DFT results

crystal; symmetry; theory; calculated excess of the least direct gap over the band gap in TASK [eV]
T2-MgAl₂C₂; P-3m1, no. 164; TASK; 1.31
tetragonal Li₂MgSnS₄; I-4, no. 82; TASK; 0.03